| Formula | Symmetry | Functional | Result |
|---|---|---|---|
| Ca2Ag7 | Cmcm | r2SCAN meta-GGA | ħω_p (intraband, unscreened) 4.70 eV; minimum principal-axis bare plasma energy ħω_p,min 4.45 eV; ħω of the lowest plasmon 8.51 eV; −Re(ε)/Im(ε) at a wavelength of 633 nm 2.4; solar-weighted absorptance of an optically thick sample 20 %; VLT (10 nm film) 49 % |
| Al$_{4}$Au$_{4}$Ba$_{3}$ | I-43m | r2SCAN meta-GGA | ħω_p (intraband, unscreened) 2.72 eV; ħω of the lowest plasmon 10.20 eV; −Re(ε)/Im(ε) at a wavelength of 633 nm 0.29; solar-weighted absorptance of an optically thick sample 42 %; VLT (10 nm film) 31 %; mean imaginary part of the interband dielectric function from 800 to 2500 nm 35 |
| C$_{4}$Nb$_{4}$Sc | I4/m | r2SCAN meta-GGA | ħω_p (intraband, unscreened) 3.95 eV; minimum principal-axis bare plasma energy ħω_p,min 2.99 eV; ħω of the lowest plasmon 9.57 eV; solar-weighted absorptance of an optically thick sample 44 %; VLT (10 nm film) 22 %; spectral extent of optical hyperbolicity 0.00 eV |
| As5Se8 | F-43m | r²SCAN+rVV10 | ħω_p (intraband, unscreened) 1.45 eV; ħω of the lowest plasmon 8.42 eV; threshold photon energy ħω_ib for interband absorption 0.72 eV; solar-weighted absorptance of an optically thick sample 56 %; VLT (10 nm film) 32 %; mean imaginary part of the interband dielectric function from 800 to 2500 nm 5.7 |